r2SCAN+rVV10 run on TaPdTe5 [Cmcm, orthorhombic] finished: unit-cell volume = 787.1 Å³, number of atoms in the cell = 28, volume per atom = 28.11 Å³
DFT-HSE06 run on Ca2Nb4Ir3Pt [Amm2, orthorhombic] finished: unit-cell volume (Z = 2) = 411.6 Å³
DFT-r2SCAN run on BaPd2Al2 [I4/mmm, tetragonal] finished: unit-cell volume = 219.5 Å³, number of formula units Z = 2
SevenNet-0 (machine-learned potential) run on α-quartz GeO2 [P3121] finished: unit-cell volume (9 atoms) = 128.9 Å³